- RuPaP (P$\bar{6}$m2): DFT (r2SCAN) energy above hull (E$_{hull}$) 11 meV/atom, cohesive energy 6.44 eV atom⁻¹, electronic DOS g(E$_{F}$) 0.48 per eV per atom, bare Sommerfeld coefficient 3.39 mJ/(mol K²), mass per unit volume 11.19 g/cm^3, SOC-corrected formation energy -1.111 eV atom⁻¹
- Ti$_{4}$CO (I4$_{1}$md): DFT (r2SCAN) energy above hull (E$_{hull}$) 5 meV/atom, cohesive energy 6.25 eV atom⁻¹, electronic DOS g(E$_{F}$) 0.35 per eV per atom, bare Sommerfeld coefficient 4.92 mJ/(mol K²), mass per unit volume 4.82 g/cm^3